First-principles data

Ag<sub>5</sub>InSn<sub>2</sub> (I4/mmm) was studied in BEEF-vdW, where its DOS near E<sub>F</sub> (about ±0.4 eV) equals 0.326 states/eV per atom.
Within LDA, ordered Cr<sub>2</sub>FeAl<sub>0.5</sub>Ga<sub>0.5</sub> (Pmmn) (-3% biaxial strain in the (010) plane) is found to have a DOS near E<sub>F</sub> (about ±0.4 eV) of 0.809 states/eV per atom.
Within GGA-PBEsol, a neutral Nb vacancy (next to 3 Nb, 1 Se and 5 Te) in Nb4GaTe6Se2 (Imm2) (26-atom cell) is found to have a DOS near E<sub>F</sub> (about ±0.4 eV) of 0.634 states/eV per atom.
Within r2SCAN+SOC, a Cl<sub>Se</sub> center (3-fold site) in SrMo<sub>6</sub>Se<sub>8</sub> (R-3) (1 in 16) is found to have a DOS near E<sub>F</sub> (about ±0.4 eV) of 0.358 states/eV per atom.
Within LDA (VWN), Ta<sub>3</sub>V<sub>2</sub>Re<sub>6</sub>Si (Cmmm) is found to have a DOS near E<sub>F</sub> (about ±0.4 eV) of 0.460 states/eV per atom.
A Ti<sub>Zr</sub> center in Zr<sub>2</sub>Pd<sub>9</sub>Ge (P4/mmm) (1 in 4) was studied in HSE12s, where its DOS near E<sub>F</sub> (about ±0.4 eV) equals 0.197 states/eV per atom.
WFe<sub>2</sub>ScN (P4/mmm) was studied in GGA-PBEsol, where its DOS near E<sub>F</sub> (about ±0.4 eV) equals 0.854 states/eV per atom, its Voigt–Reuss–Hill shear modulus equals 90.94 GPa, its VRH Young's modulus equals 236.6 GPa, its largest normal-mode wavenumber at the simulation cell's Brillouin-zone center equals 787.3 cm⁻¹, its maximum spin magnetic moment on a single atom equals 1.461 μ_B and its Hill-averaged Poisson ratio equals 0.301.
Within WC, LaNiO3 (R-3c) is found to have a DOS near E<sub>F</sub> (about ±0.4 eV) of 0.484 states/eV per atom.
Within MS0, Mg<sub>2</sub>TaAlB<sub>8</sub> (P6/mmm) is found to have a DOS near E<sub>F</sub> (about ±0.4 eV) of 0.138 states/eV per atom.
Within r2SCAN+D3(BJ)-ATM, a Rh<sub>Si</sub> center in CsCl-type RuSi (1 in 16) is found to have a DOS near E<sub>F</sub> (about ±0.4 eV) of 0.223 states/eV per atom.
Within r²SCAN, a neutral Pt<sub>Ge</sub> center (next to 1 Ni and 8 Pt) in Pt<sub>5</sub>NiGe<sub>3</sub> (Cm) (27-atom cell) is found to have a DOS near E<sub>F</sub> (about ±0.4 eV) of 0.432 states/eV per atom.
Mo3B2 (P4/mbm) was studied in SG4, where its DOS near E<sub>F</sub> (about ±0.4 eV) equals 0.521 states/eV per atom.